Computed values

crystal, symmetry, method, result
SrInGeH, #156, HSE06, volume of the conventional unit cell 87.95 Å³; number of formula units Z 1
α-Ti, -, PBEsol, unit cell volume (2 atoms) 33.26 Å³